Calculated properties

| formula | space group | method | remark | result |
|---|---|---|---|---|
| tetragonal rutile SnO<sub>2</sub> | - | r2SCAN | - | unit cell volume 72.54 Å³; number of formula units Z 2 |
| In3N2Sb | Imm2 | r2SCAN | - | unit cell volume (12 atoms) 245.6 Å³ |
| AgCu<sub>2</sub>PS<sub>4</sub> | Pmn2<sub>1</sub>, orthorhombic | r2SCAN | - | unit cell volume 295.5 Å³; number of formula units Z 2 |
| high-temperature Li<sub>3</sub>InBr<sub>6</sub> | - | r2SCAN+rVV10 | - | unit cell volume (Z = 2) 497.2 Å³; volume per atom 24.86 Å³ |
| SiGeO4 | Cm | MACE-MPA-0+D3(BJ) (machine-learned potential) | - | unit cell volume 394.5 Å³; number of formula units Z 4 |
| SrRu<sub>2</sub>SiBi<sub>2</sub> | P1, triclinic | r2SCAN | - | unit cell volume (Z = 12) 1726 Å³ |
| Ge<sub>5</sub>SSe<sub>2</sub>Te<sub>2</sub> | R3m, rhombohedral | LDA | - | unit cell volume (hexagonal axes) 679.5 Å³; number of formula units Z 3 |
| Mn3Co3Sn2 | P4mm | PET-OMat-S (machine-learned potential) | not the ground state | unit cell volume (8 atoms) 112.3 Å³ |